With PET-OMAD-S (machine-learned potential), we obtain for AlGaIn2N4 (space group #6) a volume of the unit cell of 105.4 Å³ and a number of atoms in the cell of 8. Calculations on ilmenite BiNaO3 with MACE-MPA-0 (machine-learned potential) yield a unit cell volume (hexagonal axes, Z = 6) of 451.1 Å³. Calculations on SnAlV4 (space group #97) with r²SCAN+SOC yield a cell volume V (Z = 2) of 187.6 Å³. Calculations on Al3PAs2 (space group P3m1) with PBE yield a volume of the conventional unit cell (6 atoms) of 136.0 Å³. With LDA, we obtain for HgNa2Te2 (space group #139) a volume of the unit cell (10 atoms) of 329.7 Å³ and a volume per atom of 32.97 Å³. Calculations on TaLiSe3 (space group #167) with PET-OMAD-S (machine-learned potential) yield a unit cell volume (hexagonal axes, 30 atoms) of 657.0 Å³. With r2SCAN, we obtain for NiCaC2 (space group #38) a unit cell volume (8 atoms) of 100.1 Å³ and a volume per atom of 12.51 Å³. Calculations on WTaNaO6 (space group #139) with r2SCAN yield a volume of the unit cell of 464.4 Å³ and a number of formula units Z of 4. Calculations on AlGa3As4 (space group #160) with GFN1-xTB (tight binding) yield a volume of the unit cell (hexagonal axes, 24 atoms) of 562.3 Å³. With PET-OMAD-S (machine-learned potential), we obtain for AlGaNP (space group #25) a unit-cell volume of 60.26 Å³ and a number of formula units Z of 1. With r²SCAN+rVV10, we obtain for MoMnSe4 (space group #187) a cell volume V (Z = 1) of 124.3 Å³. With HSE06+D3, we obtain for Ir2CoS5 (space group #15) a unit-cell volume (Z = 4) of 497.6 Å³. With r2SCAN, we obtain for Cu4SbP10 (space group #160) a cell volume V (hexagonal axes, 45 atoms) of 810.5 Å³. With r2SCAN, we obtain for Li8O2BrCl3 (space group #38) a cell volume V (28 atoms) of 378.9 Å³. With PET-OMat-S (machine-learned potential), we obtain for tetragonal SiS2 (space group I-42d) a unit-cell volume of 279.1 Å³ and a number of atoms in the cell of 12. Calculations on Al3NbTi2 (space group #164) with PBEsol yield a unit cell volume (6 atoms) of 96.50 Å³ and a volume per atom of 16.08 Å³. Calculations on Co2RhAl (space group #166) with PBEsol yield a volume of the conventional unit cell (hexagonal axes) of 143.0 Å³, a number of formula units Z of 3 and a volume per atom of 11.92 Å³. Calculations on Mo2O5 (space group #65) with r2SCAN yield a unit-cell volume of 182.7 Å³ and a number of formula units Z of 2. With WC, we obtain for CsCl-type TlBr (space group Pm-3m) a unit cell volume (2 atoms) of 58.94 Å³. With r2SCAN, we obtain for Ni2Y3Ge3 (space group #63) a unit cell volume (Z = 4) of 607.4 Å³. With Stillinger-Weber (force field), we obtain for Cd4HgSTe4 (space group #160) a cell volume V (hexagonal axes, 30 atoms) of 958.2 Å³ and a volume per atom of 31.94 Å³. Calculations on Al8EuCa (space group #65) with PET-OMat-S (machine-learned potential) yield a unit cell volume (20 atoms) of 425.0 Å³. With r2SCAN, we obtain for Ba5Nb2O9(O2) (space group C2/c) a unit cell volume of 1167 Å³, a number of formula units Z of 4 and a volume per atom of 16.21 Å³. With HSE06, we obtain for PbCaK2O4 (space group #10) a unit cell volume of 125.8 Å³ and a number of atoms in the cell of 8.